Simulation summary

LiBH4 in Pnma by r2SCAN meta-GGA → cohesive energy 3.22 eV/atom
yttrium aluminum garnet (Y3Al5O12) by r2SCAN meta-GGA → cohesive energy 6.79 eV/atom
chalcopyrite lithium gallium ditelluride by r2SCAN+rVV10 → cohesive energy 3.13 eV/atom
alpha-Sr3(PO4)2 in R-3m by r2SCAN+rVV10 → cohesive energy 5.97 eV/atom